First-principles data

## C$_{11}$H$_{15}$BF$_2$ [P$\bar{1}$], (011) face
r2SCAN+rVV10 results
surface ionization potential: 5.5 eV

## Sr$_2$Bi$_2$O$_5$ [P2$_1$/m], (100) face, O termination above Bi, from the bulk band edges
hybrid DFT (HSE06) results
surface ionization potential: 5.6 eV

## NaTl$_2$AlF$_6$ [Fm$\bar{3}$m], (110) face, 11.7 Å thin film
hybrid DFT (HSE06) results
surface ionization potential: 7.5 eV

## OI-HfO$_2$, (001) face, O termination above O and Hf, from the bulk band edges
DFT (r2SCAN) results
surface ionization potential: 8.3 eV

## Ba$_7$B$_4$S$_{13}$ [C2/c], (110) face, half a plane of Ba$_2$S$_2$ termination above S, from the bulk band edges
r2SCAN+rVV10 results
surface ionization potential: 5.8 eV

## NiPdO$_3$ [R$\bar{3}$], (01$\bar{1}$2) face, 2 O termination above Ni, from the bulk band edges
r2SCAN+U results
surface ionization potential: 6.5 eV

## orthorhombic perovskite CdSnO$_3$, (100) face, 11.2 Å thin film
MS0 results
surface ionization potential: 6.5 eV

## Ca$_6$SnO$_8$ [Fm$\bar{3}$m], (100) face, O termination above Ca$_4$O$_2$, from the bulk band edges
hybrid DFT (HSE06) results
surface ionization potential: 5.5 eV

## BiScO3 [C2/m], (001) surface, ending in O over Bi, from the bulk band edges
DFT (r2SCAN) results
surface ionization potential: 5.4 eV

## Ni$_7$O$_8$ [Fm$\bar{3}$m], (211) face
DFT (r2SCAN) results
surface ionization potential: 5.1 eV

## Cr$_2$SiO$_4$ [Fddd], (001) face, 2 O termination above Cr$_2$Si, from the bulk band edges
r2SCAN+U results
surface ionization potential: 5.7 eV

## beta-MoSi$_2$ [P6$_2$22], (10$\bar{1}$0) face, half a plane of Si termination above Mo, from the bulk band edges
hybrid DFT (HSE06) results
surface ionization potential: 4.3 eV